Formula, Symmetry, Functional, Remark, Result
Fr2NaFeF6, #225, r2SCAN+U, -, unit-cell volume 698.0 Å³; number of formula units Z 4
Zn3Ga4Ge3N10, P21, HSE06 hybrid DFT, -, volume of the unit cell (40 atoms) 454.4 Å³
MgTi2B6, P6/mmm, TPSS, -, cell volume 78.66 Å³; number of atoms in the cell 9
HfTi2Mn, #71, r2SCAN meta-GGA, -, unit-cell volume 131.5 Å³; number of atoms in the cell 8
Li3BO3, #161, r2SCAN meta-GGA, -, unit cell volume (hexagonal axes) 351.1 Å³; number of atoms in the cell 42
Al4P3As, #160, PET-MAD-S 1.6 (machine-learned potential), -, volume of the unit cell (hexagonal axes) 506.4 Å³; number of formula units Z 3
CsNa2YBi2, #1, r2SCAN meta-GGA, -, volume of the conventional unit cell (12 atoms) 485.4 Å³; volume per atom 40.45 Å³
K2AuCuSe2, #12, r2SCAN meta-GGA, -, unit cell volume (Z = 2) 374.7 Å³; volume per atom 31.23 Å³
La2ZnAl3, #166, DFT (PBEsol), -, unit cell volume (hexagonal axes) 383.0 Å³; number of atoms in the cell 18; volume per atom 21.28 Å³
FeCoB, #46, DFT (PBE), -, cell volume 107.3 Å³; number of atoms in the cell 12; volume per atom 8.939 Å³
AuAgCl6, #148, r2SCAN+D3(BJ)-ATM, -, "unit-cell volume (hexagonal axes, 24 atoms) 566.5 Å³; volume per atom 23.61 Å³"
Ru3Cu, #187, DFT (PBE), -, cell volume V 54.13 Å³; number of atoms in the cell 4
GeSiC, Ima2, r2SCAN meta-GGA, -, cell volume V (Z = 4) 163.9 Å³
Sr2TaTiNi2As4, C222, MACE-MPA-0 (machine-learned potential), -, unit-cell volume 418.9 Å³; number of formula units Z 2
CuCo11O11F, C2/m, r2SCAN+U, -, unit cell volume 944.6 Å³; number of formula units Z 4; volume per atom 9.840 Å³
Ir4ZnGa3, #123, DFT (PBEsol), -, unit cell volume 109.0 Å³; number of atoms in the cell 8
FeNiSi2, #123, mBEEF, -, cell volume (4 atoms) 42.31 Å³
W2As2Se, #166, r2SCAN+D3(BJ), -, "unit-cell volume (hexagonal axes, Z = 3) 264.8 Å³"
thiospinel CuFeCr4S8, -, MACE-MPA-0 (machine-learned potential), not the ground state, volume of the unit cell 975.4 Å³; number of formula units Z 4
NaLi3SiO4, #1, r2SCAN meta-GGA, -, conventional cell volume (Z = 5) 451.3 Å³
BaSiF6, #225, HSE06 hybrid DFT, -, conventional cell volume (Z = 4) 629.2 Å³
Sr2AuSb, Amm2, DFT (PBEsol), -, cell volume (8 atoms) 246.0 Å³
wurtzite ZnSe, P63mc, DFT-LDA, -, cell volume (Z = 2) 86.26 Å³
Mn5TiO12, #12, HSE06 hybrid DFT, -, volume of the conventional unit cell (36 atoms) 334.8 Å³; volume per atom 9.300 Å³